formula  space group  case  functional  result  experiment
InGa2P2As  I-4m2, tetragonal  biaxial ε∥ = +3.6%, (001) plane  HSE06 hybrid DFT  computed Eg (direct) 1.148 eV  -
Ca3Pt7Cu2  R-3m, rhombohedral  -  r2SCAN meta-GGA  DOS at EF 0.55 per eV per atom  -
HgCd2Te3  Cc, monoclinic  -  Boltzmann equation in r²SCAN+rVV10  lattice thermal conductivity anisotropy ratio κ_max/κ_min at 300 K (BTE, r2SCAN) 1.18; smallest principal value of the lattice thermal conductivity tensor at 300 K from the Boltzmann transport equation with r²SCAN 0.80 W/mK; average phonon linewidth-to-frequency ratio at 300 K from the Boltzmann transport equation with r2SCAN 5.03 %; mean κ_lat at T = 300 K obtained by solving the phonon Boltzmann equation with r2SCAN force constants 0.88 W/mK  -
ZnS  P3m1, trigonal  -  HSE06 hybrid DFT  electronic dielectric constant 5.13; refraction index 2.27; birefringence magnitude 0.007; below-bandgap Fresnel reflectance 0.150; electronic polarizability 5.41 Å³ per formula unit  ZnS (phase not stated): electronic permittivity 5.1 (from n squared), refractive index 2.356 (Ag-activated); ZnS (wurtzite, P63mc): size of the birefringence 0.02
Ca3GdSb3  Cc, monoclinic  -  r²SCAN+rVV10  density-of-states mass of conduction electrons 1.8 m_0; effective DOS Nc (T = 300 K) 6e+19 per cm³; energy of the next same-spin conduction band above the lowest conduction band 0.02 eV; hole effective mass 0.31 m_0; valence-band density-of-states effective mass 0.34 m_0; effective density of states in the valence band at 300 K 5e+18 per cm³  -
Ra3Cm2MoO9  P-3m1, trigonal  -  HSE06 hybrid DFT  computed minimum direct band gap 2.56 eV; computed band gap including spin-orbit coupling 2.08 eV  -
W3Si2O13  P31m, trigonal  -  r²SCAN+U, of the electrons alone, at long wavelengths  birefringence magnitude 0.089; refraction index 1.936  -
ML WSSe (S side down) in contact with Rh(111)  -  -  r²SCAN+rVV10  rigid work of separation 1.41 J/m^2; monolayer–substrate separation 2.23 Å; WF of the contact 5.22 eV; sheet-induced vacuum level shift -1.12 eV  -